Calculated properties

La2ZnRhO6 (space group P21/c), (010) surface, ending in half a plane of O over half a plane of O, La, O, ZnRh, O, La, 2 O, 2 O and La by DFT (r2SCAN) -> direction-averaged surface stress (tensile positive) -0.1 N/m
(101) tetragonal Li<sub>2</sub>EuGeS<sub>4</sub> surface (space group I-42m, tetragonal), terminated by half a layer of Eu over S by DFT (r2SCAN) -> direction-averaged surface stress (tensile positive) 0.1 N/m
ScSe5 (space group Cmcm), (001) surface, ending in Se over Se and ScSe by r²SCAN+rVV10 -> direction-averaged surface stress (tensile positive) -2.5 N/m
(100) C15 LuFe<sub>2</sub> surface (space group Fd-3m, cubic), terminated by half a layer of Fe over Lu by DFT (r2SCAN) -> direction-averaged surface stress (tensile positive) 1.4 N/m
(110) cubic Co<sub>3</sub>Ni surface (space group Pm-3m, cubic), terminated by half a layer of Co over CoNi by DFT (r2SCAN) -> direction-averaged surface stress (tensile positive) 2.2 N/m
(100) cubic LaIrSi surface (space group P2<sub>1</sub>3, cubic), terminated by Si over La by DFT (r2SCAN) -> direction-averaged surface stress (tensile positive) 1.1 N/m
(110) tetragonal MgRu<sub>2</sub>Ga<sub>2</sub> surface (space group P4/mbm, tetragonal), terminated by half a layer of Mg over Ru by DFT (r2SCAN) -> direction-averaged surface stress (tensile positive) 1.4 N/m
(111) tetragonal NbRhIr<sub>2</sub> surface (space group P4/mmm, tetragonal), terminated by NbRhIr<sub>2</sub> over NbRhIr<sub>2</sub> by DFT (r2SCAN) -> direction-averaged surface stress (tensile positive) 2.7 N/m
(11-20) rhombohedral HgGaSbTe surface (space group R3m, rhombohedral), terminated by HgGaSbTe over HgGaSbTe by r²SCAN+rVV10 -> direction-averaged surface stress (tensile positive) 0.6 N/m
(0001) rhombohedral Zr<sub>3</sub>O surface (space group R-3c, rhombohedral), terminated by half a layer of O over 3 Zr by DFT (r2SCAN) -> direction-averaged surface stress (tensile positive) 0.9 N/m